{"compound": "ZrGe2", "space_group": "Cmcm", "method": "r2SCAN+rVV10", "unit cell volume (12 atoms) [Å³]": 217.1}
{"compound": "ZrTiS4", "space_group": "P2/m", "method": "rVV10", "unit cell volume [Å³]": 127.9, "number of formula units Z": 1, "volume per atom [Å³]": 21.32}
{"compound": "Rh2O3(II)-type Fe2O3", "method": "r2SCAN", "unit cell volume [Å³]": 200.0, "number of formula units Z": 4}
{"compound": "tetragonal Sr2NiWO6", "method": "r2SCAN", "unit cell volume (Z = 2) [Å³]": 244.2}
{"compound": "C7H8S", "space_group": "P21", "method": "r2SCAN+D3(BJ)", "unit cell volume [Å³]": 327.6, "number of atoms in the cell": 32, "volume per atom [Å³]": 10.24}
{"compound": "A15 Nb3Ge", "method": "MS-B86bl", "unit cell volume [Å³]": 135.3, "number of atoms in the cell": 8}
{"compound": "PbCd4TeSe4", "space_group": "Cm", "method": "PBEsol", "unit cell volume [Å³]": 621.5, "number of atoms in the cell": 20}
{"compound": "Mo2SiP", "space_group": "P4mm", "method": "r2SCAN+D3(BJ)-ATM", "unit cell volume (4 atoms) [Å³]": 54.67}
{"compound": "GaAl6BAs8", "space_group": "P-42m", "method": "PET-OMAD-S (machine-learned potential)", "unit cell volume [Å³]": 345.3, "number of formula units Z": 1, "volume per atom [Å³]": 21.58}
{"compound": "Na4SnO3", "space_group": "Cc", "method": "r2SCAN", "unit cell volume (Z = 4) [Å³]": 528.6, "volume per atom [Å³]": 16.52}
{"compound": "alpha-CsPbI3", "space_group": "Pm-3m", "method": "PBEsol+D3", "unit cell volume (Z = 1) [Å³]": 238.0, "volume per atom [Å³]": 47.61}
{"compound": "Cu2SnSe2Br2", "space_group": "R-3m", "method": "r2SCAN", "unit cell volume (hexagonal axes, Z = 3) [Å³]": 524.8}
{"compound": "In5As3SO2", "space_group": "Pmm2", "method": "PBEsol", "unit cell volume (11 atoms) [Å³]": 286.4}
{"compound": "Ti3VO8", "space_group": "Cm", "method": "PBE", "unit cell volume (24 atoms) [Å³]": 290.3}
{"compound": "BaLaAlO4", "space_group": "I4mm", "method": "r2SCAN", "unit cell volume (14 atoms) [Å³]": 189.8}
{"compound": "Sr2MnInSe5", "space_group": "Cmc21", "method": "r2SCAN+rVV10", "unit cell volume (36 atoms) [Å³]": 954.7}